Calculations on the (100) surface of TiPtAuCu (I-4m2) (7.8 Å film) with PBEsol+DMFT yield a Sommerfeld coefficient of 7.900 mJ/(mol K²).
Calculations on RhAl4 (R-3m) with PBEsol+DMFT yield a Sommerfeld coefficient of 6.965 mJ/(mol K²).
Calculations on hexagonal SnTiScN (P6₃mc, no. 186) with PBEsol+DMFT yield a Sommerfeld coefficient of 4.748 mJ/(mol K²).
With PBEsol+DMFT, we obtain for tetragonal Cu₄PtCoMg₂ (I4/mmm, no. 139) (remark: not the ground state) a Sommerfeld coefficient of 42.504 mJ/(mol K²).
With PBEsol+DMFT, we obtain for orthorhombic Fe₃MnB₄ (Pmm2, no. 25) a Sommerfeld coefficient of 136.40 mJ/(mol K²).
With PBEsol+DMFT, we obtain for MgCoSb (F-43m) a Sommerfeld coefficient of 9.951 mJ/(mol K²).
Calculations on tetragonal Ni₂PtCo (I4̄m2, no. 119) with PBEsol+DMFT yield a Sommerfeld coefficient of 89.04 mJ/(mol K²).
Calculations on LiNbO3-type PbNiO₃ with PBEsol+DMFT yield a Sommerfeld coefficient of 12.415 mJ/(mol K²).
With PBEsol+DMFT, we obtain for CuAsSe4 (C2/m) a Sommerfeld coefficient of 7.008 mJ/(mol K²).
Calculations on cubic Mo₂TaZr (Fm3̄m, no. 225) with PBEsol+DMFT yield a Sommerfeld coefficient of 12.248 mJ/(mol K²).
With PBEsol+DMFT, we obtain for a film with its surfaces parallel to the (100) planes of Ni₄Pt₂Co (approximately 8 Å thick, indexed in the ordered unit cell, with Pd on the outermost Pt sites) a Sommerfeld coefficient of 219.31 mJ/(mol K²).
With PBEsol+DMFT, we obtain for hexagonal TiZrSi (P6̄2m, no. 189) a Sommerfeld coefficient of 4.536 mJ/(mol K²).
Calculations on fluorite-type CoSi₂ (Fm3̄m, no. 225) with PBEsol+DMFT yield a Sommerfeld coefficient of 2.610 mJ/(mol K²). Experiment gives it a Sommerfeld coefficient of 3.69 mJ/(mol K²) (low-temperature specific heat).
Calculations on tetragonal NiSiGe (P4/mmm, no. 123) with PBEsol+DMFT yield a Sommerfeld coefficient of 2.589 mJ/(mol K²).
Calculations on orthorhombic Al₂MoTi (Imm2, no. 44) with PBEsol+DMFT yield a Sommerfeld coefficient of 6.960 mJ/(mol K²).
Calculations on Mo3Ir (Pm-3n) (at 5 GPa) with PBEsol+DMFT yield a Sommerfeld coefficient of 12.304 mJ/(mol K²).
Calculations on hexagonal Al₃Cu₂IrTi₃ (P6̄2m, no. 189) (under 12 GPa pressure) with PBEsol+DMFT yield a Sommerfeld coefficient of 19.791 mJ/(mol K²).
Calculations on monoclinic Al₃CuNi₂ (P2/m, no. 10) with PBEsol+DMFT yield a Sommerfeld coefficient of 3.570 mJ/(mol K²).
With PBEsol+DMFT, we obtain for orthorhombic In₂Ir₃CoZr₂ (C222, no. 21) (+1% equibiaxial strain in (010)) a Sommerfeld coefficient of 11.384 mJ/(mol K²).
Calculations on ZrNbSe4 (P2/m) (-3% uniaxial strain along [001]) with PBEsol+DMFT yield a Sommerfeld coefficient of 7.254 mJ/(mol K²).
Calculations on cubic Ru₃As (Pm3̄n, no. 223) with PBEsol+DMFT yield a Sommerfeld coefficient of 20.120 mJ/(mol K²).
With PBEsol+DMFT, we obtain for FeIrCo4 (Pmmm) (remark: not the ground state) a Sommerfeld coefficient of 51.690 mJ/(mol K²).
Calculations on monoclinic PbV₄SiN₂ (P2/m, no. 10) with PBEsol+DMFT yield a Sommerfeld coefficient of 23.592 mJ/(mol K²).
With PBEsol+DMFT, we obtain for monoclinic Hf₂VSeS₅ (Cm, no. 8) (under 3 GPa pressure) a Sommerfeld coefficient of 36.540 mJ/(mol K²).
Calculations on Ca2CoPt3 (C2/m) with PBEsol+DMFT yield a Sommerfeld coefficient of 11.190 mJ/(mol K²).
Calculations on rhombohedral Ga₃Fe₄Ge (R3, no. 146) with PBEsol+DMFT yield a Sommerfeld coefficient of 71.032 mJ/(mol K²).
Calculations on tetragonal V₂P (I4/mcm, no. 140) with PBEsol+DMFT yield a Sommerfeld coefficient of 9.582 mJ/(mol K²).
With PBEsol+DMFT, we obtain for ScIrCoGe (F-43m) a Sommerfeld coefficient of 33.880 mJ/(mol K²).
Calculations on MoIr2CuAl4 (P4mm) with PBEsol+DMFT yield a Sommerfeld coefficient of 13.328 mJ/(mol K²).
Calculations on tetragonal RhIr₂V (P4/mmm, no. 123) (+2% equibiaxial strain in (110)) with PBEsol+DMFT yield a Sommerfeld coefficient of 5.756 mJ/(mol K²).
With PBEsol+DMFT, we obtain for TaRh2B4 (Immm) a Sommerfeld coefficient of 3.997 mJ/(mol K²).
Calculations on orthorhombic V₂Ti₂CN₃ (Cmmm, no. 65) with PBEsol+DMFT yield a Sommerfeld coefficient of 15.616 mJ/(mol K²).